{"compound": "rutile iron(II) fluoride", "space_group": "P4_2/mnm", "method": "Slack's formula on r2SCAN+U's elastic constants", "lattice thermal conductivity at 300 K from the Slack model [W/m·K]": 2.94}
{"compound": "Sn4O7", "space_group": "P2/m", "method": "Slack's formula on r2SCAN's elastic constants", "lattice thermal conductivity at 300 K from the Slack model [W/m·K]": 3.3}
{"compound": "nickel tungstate", "space_group": "P2/c", "method": "Slack's formula on r2SCAN+U's elastic constants", "lattice thermal conductivity at 300 K from the Slack model [W/m·K]": 6.19}